First-principles data

Q: What does a model fitted to full electron-phonon transport (PBEsol, on bands fitted to HSE06's) give for SrNd₂O₄ (Fd3̄m)?
A: The maximum n-type power factor (direction-averaged, from a model fitted to full matrix elements) is 2.5 μW/(cm K²).